According to TPSS, CaMgPH (R-3m) has a unit cell volume (hexagonal axes, 24 atoms) of 446.6 Å³.

At the r2SCAN meta-GGA level, V5S9 (Pnma) shows a unit cell volume (56 atoms) of 1036 Å³.

At the PET-OMat-S (machine-learned potential) level, Np$_2$Rh$_2$Zn (P4/mbm) shows a cell volume V of 198.8 Å³ and a number of formula units Z of 2.

At the DFT (PBEsol) level, HfTa$_2$W$_2$C$_5$ (Imm2) shows a volume of the unit cell of 217.3 Å³, a number of atoms in the cell of 20 and a volume per atom of 10.86 Å³.

According to r2SCAN meta-GGA, tetragonal BaNi$_2$P$_4$ has a volume of the unit cell of 245.6 Å³, a number of formula units Z of 2 and a volume per atom of 17.54 Å³.

According to rev-vdW-DF2, Sn$_3$SiS$_4$Se$_4$ (P-3m1) has a unit cell volume (12 atoms) of 280.1 Å³.

At the r2SCAN+rVV10 level, Cs$_3$Ta$_6$Sn$_2$Sb$_4$ (C2/m) shows a unit cell volume (30 atoms) of 883.5 Å³.

According to SevenNet-0 (machine-learned potential), tetragonal LuYAl₂O₆ (P4/mmm, tetragonal) has a conventional cell volume of 100.8 Å³, a number of formula units Z of 1 and a volume per atom of 10.08 Å³.

According to DFT (PBEsol), LaPdSb$_2$ (P4/nmm) has a cell volume V of 198.6 Å³ and a number of formula units Z of 2.

At the r2SCAN meta-GGA level, CrCoP$_2$ (Pmn2$_1$) shows a unit-cell volume (Z = 2) of 98.80 Å³.

According to rVV10, Mo$_4$STe$_7$ (P3m1) has a volume of the unit cell of 305.3 Å³, a number of atoms in the cell of 12 and a volume per atom of 25.44 Å³.

According to r2SCAN+rVV10, ThBiSb (Pnma) has a volume of the conventional unit cell (12 atoms) of 369.1 Å³.

At the SevenNet-0 (machine-learned potential) level, TiTaSb (I4/mmm) shows a unit cell volume (12 atoms) of 236.0 Å³.

According to r2SCAN+D3(BJ)-ATM+SOC, tantalum(IV) sulfide (Cm) has a volume of the conventional unit cell (Z = 2) of 117.8 Å³.

According to DFT (PBEsol), Ti2Ge (Fmmm) has a conventional cell volume of 377.2 Å³ and a number of atoms in the cell of 24.

According to r2SCAN+rVV10, K$_2$NaGaAs$_2$ (Ibam) has a unit cell volume (Z = 4) of 642.7 Å³.

According to r2SCAN+D4, chalcopyrite CuInSe2 (I-42d) has a cell volume V (Z = 4) of 388.5 Å³ and a volume per atom of 24.28 Å³.

At the DFT (PBEsol) level, GeSn$_{10}$C (P3m1) shows a unit cell volume of 367.4 Å³ and a number of atoms in the cell of 12.

At the optB86b-vdW level, Ta$_3$Te$_2$ (I4/mmm) shows a conventional cell volume (Z = 2) of 223.2 Å³.

According to MACE-MPA-0 (machine-learned potential), BaSc$_2$Si$_2$O$_8$ (P-3c1) has a unit cell volume (26 atoms) of 445.3 Å³.

At the DFT (PBE) level, Co2Al13Cd (Amm2) shows a volume of the unit cell of 513.9 Å³ and a number of atoms in the cell of 32.

According to PET-MAD-S 1.6+D3(BJ) (machine-learned potential), C$_6$H$_5$FN$_2$ (P-1) has a cell volume of 281.1 Å³ and a number of formula units Z of 2.

At the r2SCAN+rVV10 level, chalcopyrite BeSnAs$_2$ (I-42d) shows a volume of the conventional unit cell of 352.6 Å³, a number of formula units Z of 4 and a volume per atom of 22.04 Å³.

At the r2SCAN+rVV10 level, cesium strontium iodide (Pnma) shows a unit cell volume of 917.4 Å³, a number of formula units Z of 4 and a volume per atom of 45.87 Å³.